Calculated properties

* CuCd3O4 [C2/m, no. 12], start: HSE06: spin-polarised G0W0@HSE06 (with r2SCAN+U's spin-orbit coupling added) HSE06+G0W0 band gap with spin-orbit coupling 1.83 eV, conduction band edge spin splitting (HSE06+G0W0 with SOC) 0.00 eV, HSE06+G0W0+SOC energy of the lowest empty d level relative to the conduction band minimum 2.04 eV